| formula | space group | method | remark | result |
|---|---|---|---|---|
| In3AlN4 | Pm | r²SCAN | - | unit cell volume 113.2 Å³; number of formula units Z 1; volume per atom 14.16 Å³ |
| Ni4Si | I4/m | r²SCAN | - | cell volume (Z = 2) 104.1 Å³ |
| Ge3SSe2SnTe | Pm | SevenNet-l3i5 (machine-learned potential) | - | volume of the conventional unit cell (8 atoms) 207.5 Å³ |
| MoZn3 | Pm-3m | PBEsol | - | conventional cell volume 55.04 Å³; number of atoms in the cell 4 |
| NbNi8Rh4W3 | I4/mmm | PBEsol | - | volume of the conventional unit cell (Z = 2) 400.1 Å³ |
| CuPt-ordered As2GaIn | R3m | PBE | - | conventional cell volume (hexagonal axes) 320.5 Å³; number of formula units Z 3; volume per atom 26.71 Å³ |
| Fe2Ga2S5 | P63/mmc | r2SCAN+rVV10 | not the ground state | unit cell volume 338.4 Å³; number of formula units Z 2 |
| Mg2Pb4Se5Te | P-3m1 | PBEsol | - | unit cell volume 319.5 Å³; number of atoms in the cell 12 |
| RuSe2 | Pa-3 | PBE+D3(BJ) | - | conventional cell volume 209.1 Å³; number of atoms in the cell 12 |
| hexagonal-diamond Ge | P6_3/mmc | PBE+D3(BJ) | - | unit cell volume (4 atoms) 92.27 Å³ |
| thenardite-type Cd2O4Si | - | revPBE | - | volume of the unit cell (56 atoms) 751.0 Å³; volume per atom 13.41 Å³ |
| InMoNb2 | P4/nmm | r²SCAN | - | unit cell volume 150.5 Å³; number of formula units Z 2 |
| Co3Ga | P63/mmc | r²SCAN | - | conventional cell volume (8 atoms) 91.04 Å³ |
| Mg4S3Te | Pm | PBEsol | - | unit cell volume 397.0 Å³; number of formula units Z 2 |
| Ag2Cu2Ti3Zr | I4mm | BEEF-vdW | - | unit cell volume 270.4 Å³; number of formula units Z 2; volume per atom 16.90 Å³ |
| BiFPbS2 | P4/nmm | vdW-DF3-opt2 | - | cell volume V 227.1 Å³; number of atoms in the cell 10 |
| Au4Sc2Si4Y | Immm | r²SCAN | - | volume of the unit cell 392.0 Å³; number of formula units Z 2 |
| MoTa5 | P4/mmm | r²SCAN | - | conventional cell volume 105.5 Å³; number of formula units Z 1 |
| GeMgO2 | P4/nmm | rev-vdW-DF2 | - | volume of the conventional unit cell 123.5 Å³; number of atoms in the cell 8; volume per atom 15.43 Å³ |
| LiCrTcO4 | Imm2 | r²SCAN | - | unit cell volume 290.9 Å³; number of formula units Z 4 |
| MnCoAl2 | P4/mmm | rVV10 | - | unit cell volume (4 atoms) 48.79 Å³ |
| Al6Cu5Ni | P2/m | r²SCAN | - | unit cell volume 151.9 Å³; number of formula units Z 1; volume per atom 12.66 Å³ |
| GePt | P4/nmm | BLYP | - | volume of the unit cell 71.97 Å³; number of formula units Z 2 |
| NaLiTe | Pnma | PET-MAD-S 1.6 (machine-learned potential) | - | cell volume V 293.2 Å³; number of formula units Z 4; volume per atom 24.43 Å³ |